| Crystal | Symmetry | Theory | Result |
|---|---|---|---|
| GeBi2Sb2Se7 | P-3m1 | rVV10 | unit cell volume 338.0 Å³; number of formula units Z 1; volume per atom 28.17 Å³ |
| Cd3SSe2 | P3m1, trigonal | r2SCAN | conventional cell volume 332.9 Å³; number of formula units Z 2; volume per atom 27.74 Å³ |
| SnGe | Imm2, orthorhombic | PET-OMAD-S (machine-learned potential) | unit cell volume 341.5 Å³; number of atoms in the cell 12 |
| Co3Cu2AgSb6 | R-3, rhombohedral | PET-OMat-S (machine-learned potential) | unit cell volume (hexagonal axes) 685.2 Å³; number of formula units Z 3 |
| ZrCo7 | Fm-3m, cubic | OFR2 | cell volume V 370.6 Å³; number of atoms in the cell 32 |
| Ba2LaBiO6 | Fm-3m, cubic | r2SCAN | cell volume 691.6 Å³; number of atoms in the cell 40; volume per atom 17.29 Å³ |
| Ta5C4N | R-3m, rhombohedral | PET-OMat-S (machine-learned potential) | unit cell volume (hexagonal axes) 335.4 Å³; number of atoms in the cell 30; volume per atom 11.18 Å³ |
| GeSSe | P3m1, trigonal | PBE+D3(BJ) | unit-cell volume (3 atoms) 62.30 Å³ |
| RuNb3C2N2 | P3m1, trigonal | r²SCAN+rVV10 | volume of the unit cell (Z = 1) 86.97 Å³ |
| carborundum (SiC) | P3m1, trigonal | PBE | conventional cell volume (Z = 5) 105.7 Å³ |
| AgAlTe2 | I-42d | HSEsol | conventional cell volume (16 atoms) 477.0 Å³; volume per atom 29.81 Å³ |
| MgBe2S3 | Cc, monoclinic | r2SCAN | volume of the unit cell (Z = 4) 405.0 Å³ |